{"compound": "ZnSiAsP", "space_group": "Cc, #9", "system": "O substitutional on P (O(P))", "method": "r2SCAN with HSE06 band edges", "transition level (−1/+1) above E_v [eV]": 1.17, "transition level (−1/+1) below E_c [eV]": 0.64}